Calculated properties

Q: What does r2SCAN with HSE06 band edges give for a Sn-for-In substitution (Sn(In)) in tetragonal InPS₄ in I-4, no. 82 (growth conditions giving the lowest defect formation energy) (remark: further charges may be stable)?
A: The formation energy ΔEf with the Fermi level at the center of the bandgap is 0.87 eV.

Q: What does r2SCAN+rVV10 with HSE06 band edges give for a vacant Br site (Va(Br)) in tetragonal NaLi₂CuBr₄ in I-42m, no. 121 (atomic chemical potentials pinned by the products of host decomposition) (remark: further charges may be stable)?
A: The formation energy ΔEf with the Fermi level at the center of the bandgap is 2.55 eV.

Q: What does r2SCAN with HSE06 band edges give for an Er-for-Ca substitution (Er(Ca)) in scheelite-type calcium selenate (atomic chemical potentials pinned by the products of host decomposition) (remark: further charges may be stable)?
A: The formation energy ΔEf with the Fermi level at the center of the bandgap is 0.51 eV.

Task: estimate the r2SCAN+rVV10 with HSE06 band edges result for interstitial H in Ag2BeSnSe4 in I-4 (in the growth that favours it most) (remark: further charges may be stable).
Answer: formation energy ΔEf with the Fermi level at the center of the bandgap 1.45 eV

Q: What does r2SCAN with HSE06 band edges give for a C-for-O substitution (C(O)) in 2H-silver aluminate (atomic chemical potentials pinned by the products of host decomposition)?
A: The formation energy ΔEf with the Fermi level at the center of the bandgap is 9.59 eV.

Task: estimate the r2SCAN with HSE06 band edges result for a vacant Sr site (Va(Sr)) in orthorhombic Sr₂Al₆O₁₁ in Pnnm, no. 58 (at (0.04, 0.15, 0), Wyckoff 4g, synthesis conditions most conducive to this defect) (remark: further charges may be stable).
Answer: formation energy ΔEf with the Fermi level at the center of the bandgap 0.74 eV

Q: What does r2SCAN+rVV10 with HSE06 band edges give for interstitial Cl (Clᵢ) in Ruddlesden-Popper rubidium tetrachlorocadmate (growth conditions giving the lowest defect formation energy)?
A: The formation energy ΔEf with the Fermi level at the center of the bandgap is 0.78 eV.

Q: What does r2SCAN+rVV10 with HSE06 band edges give for interstitial Se in Ga5As3Se3 in Pmm2 (in the growth that favours it most) (remark: further charges may be stable)?
A: The formation energy ΔEf with the Fermi level at the center of the bandgap is 1.86 eV.

Q: What does r2SCAN+rVV10 with HSE06 band edges give for interstitial La (Laᵢ) in monoclinic LaSb₃Te₆ in P2₁/m, no. 11 (growth conditions giving the lowest defect formation energy) (remark: further charges may be stable)?
A: The formation energy ΔEf with the Fermi level at the center of the bandgap is 1.84 eV.

Q: What does r2SCAN with HSE06 band edges give for a C-for-O substitution (C(O)) in tetragonal La₂Pd₂O₅ in P4₂/m, no. 84 (lattice site 8k, frac. coords. 0.2 0.59 0.24, growth environment most conducive to this defect)?
A: The formation energy ΔEf with the Fermi level at the center of the bandgap is 7.10 eV.

Q: What does r2SCAN+rVV10 with HSE06 band edges give for K on Ba's site in BaCu2GeSe4 in P3121 (in the growth that favours it most)?
A: The formation energy ΔEf with the Fermi level at the center of the bandgap is -0.09 eV.

Task: estimate the r2SCAN+rVV10 with HSE06 band edges result for an Er-for-Sr substitution (Er(Sr)) in trigonal Ra₂SrSe₃ in P-3m1, no. 164 (growth conditions giving the lowest defect formation energy).
Answer: formation energy ΔEf with the Fermi level at the center of the bandgap -0.83 eV

Task: estimate the r2SCAN with HSE06 band edges result for a vacant Sb site (Va(Sb)) in orthorhombic Ag₂BiSbSe₄ in Imma, no. 74 (growth conditions giving the lowest defect formation energy).
Answer: formation energy ΔEf with the Fermi level at the center of the bandgap -0.61 eV

Task: estimate the r2SCAN with HSE06 band edges result for a Zr-for-Y substitution (Zr(Y)) in monoclinic Y₂OS₂ in P2₁/c, no. 14 (lattice site 4e (0.08, 0.14, 0.32), growth environment where the defect forms most readily) (remark: further charges may be stable).
Answer: formation energy ΔEf with the Fermi level at the center of the bandgap -0.29 eV

Q: What does r2SCAN+rVV10 with HSE06 band edges give for a N-for-Se substitution (N(Se)) in orthorhombic BaYCuTe₂Se in Cmcm, no. 63 (growth conditions giving the lowest defect formation energy)?
A: The formation energy ΔEf with the Fermi level at the center of the bandgap is 2.49 eV.

Task: estimate the r2SCAN+rVV10 with HSE06 band edges result for antisite Cu on the Zn sublattice (Cu(Zn)) in stannite Cu₂ZnSiTe₄ in I-42m, no. 121 (growth conditions giving the lowest defect formation energy).
Answer: formation energy ΔEf with the Fermi level at the center of the bandgap -0.18 eV

Task: estimate the r2SCAN with HSE06 band edges result for a Sr-for-Ag substitution (Sr(Ag)) in trigonal Ag₂GaAlO₄ in P-3m1, no. 164 (atomic chemical potentials pinned by the products of host decomposition).
Answer: formation energy ΔEf with the Fermi level at the center of the bandgap 3.99 eV

Q: What does r2SCAN with HSE06 band edges give for N on O's site in CaZr(SO4)3 in R3c (site 18b at 0.19 0.45 0.32, in the growth that favours it most)?
A: The formation energy ΔEf with the Fermi level at the center of the bandgap is 3.22 eV.

Task: estimate the r2SCAN with HSE06 band edges result for Mg on Al's site in Al4B6O15 in R3 (site 3a at 0 0 0, in the growth that favours it most) (remark: further charges may be stable).
Answer: formation energy ΔEf with the Fermi level at the center of the bandgap -0.09 eV

Task: estimate the r2SCAN with HSE06 band edges result for C on P's site in Cd2Si2AsP3 in C2 (site 2b at 0 0.29 0.5, in the growth that favours it most).
Answer: formation energy ΔEf with the Fermi level at the center of the bandgap 1.89 eV

Q: What does r2SCAN with HSE06 band edges give for As on P's site in PtSi3P2 in P1 (site 1a at 0.44 0.68 0.33, in the growth that favours it most)?
A: The formation energy ΔEf with the Fermi level at the center of the bandgap is -0.03 eV.

Task: estimate the r2SCAN with HSE06 band edges result for a Se-for-Sb substitution (Se(Sb)) in marcasite-type ruthenium diantimonide in Pnnm, no. 58 (growth conditions giving the lowest defect formation energy) (remark: further charges may be stable).
Answer: formation energy ΔEf with the Fermi level at the center of the bandgap 0.35 eV

Task: estimate the r2SCAN+rVV10 with HSE06 band edges result for a Zr-for-Ge substitution (Zr(Ge)) in triclinic Ge₄Se₃S in P-1, no. 2 (2i, frac. coords. 0.24 0.62 0.62, growth conditions minimizing the defect's E_form) (remark: further charges may be stable).
Answer: formation energy ΔEf with the Fermi level at the center of the bandgap 2.38 eV

Q: What does r2SCAN with HSE06 band edges give for interstitial F (Fᵢ) in monoclinic Ba₂Mg₃F₁₀ in C2/m, no. 12 (growth conditions giving the lowest defect formation energy)?
A: The formation energy ΔEf with the Fermi level at the center of the bandgap is -0.65 eV.

Task: estimate the r2SCAN with HSE06 band edges result for a S-for-P substitution (S(P)) in 2H-gallium phosphide (growth conditions giving the lowest defect formation energy) (remark: further charges may be stable).
Answer: formation energy ΔEf with the Fermi level at the center of the bandgap 0.60 eV

Q: What does r2SCAN with HSE06 band edges give for a vacant Dy site (Va(Dy)) in tetragonal BaDy₂PdO₅ in P4/mbm, no. 127 (growth conditions giving the lowest defect formation energy) (remark: further charges may be stable)?
A: The formation energy ΔEf with the Fermi level at the center of the bandgap is 0.47 eV.

Task: estimate the r2SCAN+rVV10 with HSE06 band edges result for Sn on In's site in InSbS3 in Pnma (in the growth that favours it most) (remark: further charges may be stable).
Answer: formation energy ΔEf with the Fermi level at the center of the bandgap -0.28 eV

Q: What does r2SCAN with HSE06 band edges give for Eu on Zn's site in smithsonite (ZnCO3) in R-3c (in the growth that favours it most)?
A: The formation energy ΔEf with the Fermi level at the center of the bandgap is 1.27 eV.

Q: What does r2SCAN with HSE06 band edges give for H at an interstitial site (Hᵢ) in wurtzite beryllium selenide (growth conditions giving the lowest defect formation energy)?
A: The formation energy ΔEf with the Fermi level at the center of the bandgap is 2.12 eV.

Q: What does r2SCAN+rVV10 with HSE06 band edges give for interstitial Ti (Tiᵢ) in orthorhombic Ba₂TiS₄ in Pnma, no. 62 (growth conditions giving the lowest defect formation energy) (remark: From another starting structure this defect rearranged the whole cell, so a lower form exists, its energies are upper limits, and its levels may be wrong)?
A: The formation energy ΔEf with the Fermi level at the center of the bandgap is 2.32 eV.

Q: What does r2SCAN+rVV10 with HSE06 band edges give for a Hf-for-Zr substitution (Hf(Zr)) in 1T-zirconium disulfide in P-3m1, no. 164 (growth conditions giving the lowest defect formation energy)?
A: The formation energy ΔEf with the Fermi level at the center of the bandgap is -0.03 eV.

Q: What does r2SCAN+rVV10 with HSE06 band edges give for a Dy-for-Cd substitution (Dy(Cd)) in hexagonal cadmium sulfide in P6₃mc, no. 186 (2a site at x = 0, y = 0, z = 0, growth conditions giving the lowest defect formation energy)?
A: The formation energy ΔEf with the Fermi level at the center of the bandgap is 0.31 eV.